With PBEsol, we obtain for the Lu-Pd-Au compound LuPd2Au (C2/m) a volume of the conventional unit cell (8 atoms) of 134.1 Å³.
With HSE06, we obtain for LuSbO4 (P2/c) a volume of the conventional unit cell of 149.9 Å³, a number of atoms in the cell of 12 and a volume per atom of 12.49 Å³.
With PBEsol, we obtain for the yttrium titanium nitride Y8TiN6 (R-3) a volume of the conventional unit cell (hexagonal axes, Z = 3) of 768.1 Å³.
With PET-OMAD-S+D3(BJ) (machine-learned potential), we obtain for the yttrium scandium gallium nitride YSc4GaN6 (Pmmm) a volume of the conventional unit cell (12 atoms) of 134.0 Å³.
With SevenNet-0 (machine-learned potential), we obtain for the yttrium bismuth niobium oxide YBiNb2O8 (I-4) a volume of the conventional unit cell (24 atoms) of 319.6 Å³ and a volume per atom of 13.32 Å³.
With rev-vdW-DF2, we obtain for the manganese sulfide MnS2 (P63mc) a volume of the conventional unit cell of 104.3 Å³ and a number of atoms in the cell of 6.
With r2SCAN+rVV10, we obtain for Zn2MnWS6 (P1) a volume of the conventional unit cell of 1520 Å³, a number of formula units Z of 8 and a volume per atom of 19.00 Å³.
With rev-vdW-DF2, we obtain for SbTaS4 (P-6m2) a volume of the conventional unit cell (6 atoms) of 125.9 Å³.